First-principles data

PBEsol with the coupling to phonons run on trigonal niobium carbide (Nb2C) (space group P-3m1) finished: Sommerfeld coefficient = 4.44 mJ/(mol K²); vs experiment: NbC0.5 (alloy, orthorhombic): Sommerfeld coefficient = 0.839 mJ/(mol K²)
PBEsol with the coupling to phonons run on LaSi2 (space group P6/mmm) finished: Sommerfeld coefficient = 10.96 mJ/(mol K²); vs experiment: LaSi2 (ThSi2 type, I41/amd): Sommerfeld coefficient = 6 mJ/(mol K²) (polycrystal)
PBEsol with the coupling to phonons run on hexagonal C2SiTi3 (space group P63/mmc) finished: Sommerfeld coefficient = 6.44 mJ/(mol K²); vs experiment: Sommerfeld coefficient = 5.208 mJ/(mol K²)